tetragonal MgZr2Au2 (P4/mbm, no. 127) was studied in r2SCAN, where its resistivity times mean free path along worst axis equals 25.7 ×10⁻¹⁶ Ω m².